Task: estimate the PBEsol+DMFT result for Mn2Co3NiAu2N (Fmm2) (-2.25% biaxial strain in the (001) plane, other dimensions held).
Answer: largest long-lived d-shell local moment in the paramagnetic state 3.451 Bohr magnetons and maximum instantaneous local moment of a d shell 3.638 Bohr magnetons

Q: What does PBEsol+DMFT give for PdSe2 (Pa-3)?
A: The largest long-lived d-shell local moment in the paramagnetic state is 0.076 Bohr magnetons, the maximum instantaneous local moment of a d shell is 0.895 Bohr magnetons and the quasiparticle mass renormalization is 1.086.

Q: What does PBEsol+DMFT give for rutile vanadium(IV) oxide (P4$_2$/mnm)?
A: The largest long-lived d-shell local moment in the paramagnetic state is 0.637 Bohr magnetons, the maximum instantaneous local moment of a d shell is 1.573 Bohr magnetons and the quasiparticle mass renormalization is 1.984.

Q: What does PBEsol+DMFT give for WCu$_2$MgN$_4$ (I$\bar{4}$2m) (+3% uniaxial strain along [100], other dimensions held)?
A: The largest long-lived d-shell local moment in the paramagnetic state is 0.023 Bohr magnetons, the maximum instantaneous local moment of a d shell is 0.470 Bohr magnetons and the quasiparticle mass renormalization is 1.011.

Q: What does PBEsol+DMFT give for ScPd5Sb (P4/mmm)?
A: The largest long-lived d-shell local moment in the paramagnetic state is 0.018 Bohr magnetons, the maximum instantaneous local moment of a d shell is 0.673 Bohr magnetons and the quasiparticle mass renormalization is 1.015.

Task: estimate the PBEsol+DMFT result for Al$_5$Cu$_4$Mn (P4/mmm) (-2.25% biaxial strain in the (100) plane, other dimensions held).
Answer: largest long-lived d-shell local moment in the paramagnetic state 0.965 Bohr magnetons, maximum instantaneous local moment of a d shell 2.023 Bohr magnetons and quasiparticle mass renormalization 1.891

Task: estimate the PBEsol+DMFT result for Co4PdPtNi6 (P3m1) (1 + 1 superlattice).
Answer: largest long-lived d-shell local moment in the paramagnetic state 1.337 Bohr magnetons, maximum instantaneous local moment of a d shell 1.796 Bohr magnetons and quasiparticle mass renormalization 2.836

Task: estimate the PBEsol+DMFT result for Mn$_{Ge}$ in L12 Fe$_3$Ge (1 in 8).
Answer: largest long-lived d-shell local moment in the paramagnetic state 2.516 Bohr magnetons and maximum instantaneous local moment of a d shell 3.087 Bohr magnetons

Task: estimate the PBEsol+DMFT result for FeKO$_3$ (R$\bar{3}$m).
Answer: largest long-lived d-shell local moment in the paramagnetic state 0.924 Bohr magnetons, maximum instantaneous local moment of a d shell 2.037 Bohr magnetons and quasiparticle mass renormalization 2.045

Task: estimate the PBEsol+DMFT result for Cr$_3$V$_3$Sb$_2$ (R32).
Answer: largest long-lived d-shell local moment in the paramagnetic state 0.341 Bohr magnetons, maximum instantaneous local moment of a d shell 2.058 Bohr magnetons and quasiparticle mass renormalization 1.368

Task: estimate the PBEsol+DMFT result for NiRhScY (F$\bar{4}$3m).
Answer: largest long-lived d-shell local moment in the paramagnetic state 0.083 Bohr magnetons, maximum instantaneous local moment of a d shell 1.181 Bohr magnetons and quasiparticle mass renormalization 1.150

Task: estimate the PBEsol+DMFT result for nickel(II) perrhenate (P$\bar{3}$m1).
Answer: largest long-lived d-shell local moment in the paramagnetic state 1.811 Bohr magnetons and maximum instantaneous local moment of a d shell 1.876 Bohr magnetons

Task: estimate the PBEsol+DMFT result for Al$_8$Pt$_3$Ni (Pm$\bar{3}$m).
Answer: largest long-lived d-shell local moment in the paramagnetic state 0.000 Bohr magnetons, maximum instantaneous local moment of a d shell 0.931 Bohr magnetons and quasiparticle mass renormalization 1.014

Q: What does PBEsol+DMFT give for RhCsS$_2$ (Immm)?
A: The largest long-lived d-shell local moment in the paramagnetic state is 0.028 Bohr magnetons and the maximum instantaneous local moment of a d shell is 1.333 Bohr magnetons.

Q: What does PBEsol+DMFT give for TiTbSi (P4/nmm)?
A: The largest long-lived d-shell local moment in the paramagnetic state is 0.298 Bohr magnetons, the maximum instantaneous local moment of a d shell is 1.649 Bohr magnetons and the quasiparticle mass renormalization is 1.179.

Q: What does PBEsol+DMFT give for CaCo2Ge2 (I4/mmm)?
A: The largest long-lived d-shell local moment in the paramagnetic state is 0.107 Bohr magnetons, the maximum instantaneous local moment of a d shell is 1.387 Bohr magnetons and the quasiparticle mass renormalization is 1.280.

Q: What does PBEsol+DMFT give for Fe2PdB2 (P4/mbm)?
A: The largest long-lived d-shell local moment in the paramagnetic state is 1.101 Bohr magnetons, the maximum instantaneous local moment of a d shell is 2.017 Bohr magnetons and the quasiparticle mass renormalization is 2.563.

Task: estimate the PBEsol+DMFT result for NiMoO3 (R-3) (-2% biaxial strain in the (0001) plane).
Answer: largest long-lived d-shell local moment in the paramagnetic state 1.684 Bohr magnetons and maximum instantaneous local moment of a d shell 1.818 Bohr magnetons

Task: estimate the PBEsol+DMFT result for CoRu$_7$ (Fm$\bar{3}$m).
Answer: largest long-lived d-shell local moment in the paramagnetic state 0.268 Bohr magnetons, maximum instantaneous local moment of a d shell 1.591 Bohr magnetons and quasiparticle mass renormalization 1.277

Q: What does PBEsol+DMFT give for Cu$_{Hf}$ in zircon-type hafnium(IV) silicate (1 in 8)?
A: The largest long-lived d-shell local moment in the paramagnetic state is 0.709 Bohr magnetons and the maximum instantaneous local moment of a d shell is 0.900 Bohr magnetons.

Q: What does PBEsol+DMFT give for TiSi$_2$C$_3$ (I$\bar{4}$m2) (-0.75% uniaxial strain along [001])?
A: The largest long-lived d-shell local moment in the paramagnetic state is 0.024 Bohr magnetons and the maximum instantaneous local moment of a d shell is 1.441 Bohr magnetons.

Task: estimate the PBEsol+DMFT result for RhMoSr$_2$O$_6$ (R$\bar{3}$).
Answer: largest long-lived d-shell local moment in the paramagnetic state 0.666 Bohr magnetons, maximum instantaneous local moment of a d shell 1.627 Bohr magnetons and quasiparticle mass renormalization 1.716

Q: What does PBEsol+DMFT give for Co8NiIr (P3m1)?
A: The largest long-lived d-shell local moment in the paramagnetic state is 0.822 Bohr magnetons, the maximum instantaneous local moment of a d shell is 1.623 Bohr magnetons and the quasiparticle mass renormalization is 2.091.

Q: What does PBEsol+DMFT give for neutral Va$_{S}$ (4-fold site) in VCoS$_3$ (P2$_1$/m) (30-atom cell)?
A: The largest long-lived d-shell local moment in the paramagnetic state is 0.657 Bohr magnetons and the maximum instantaneous local moment of a d shell is 1.932 Bohr magnetons.